Calculations on C$_6$H$_6$BFO$_2$ (space group P2$_1$/c, monoclinic) with r2SCAN+rVV10 yield an electron m* (∥ b) of 3.4 m_0, an electron mass 3° off the a-axis of 6.0 m_0 and an electron effective mass m$_e$* at 3° from the (001) normal of 17 m_0.